Calculated properties

Within HSE12s, NiAlO3 [R3c, rhombohedral] (on the lattice of TiNiO3) is found to have a computed electronic band gap of 0.00 eV.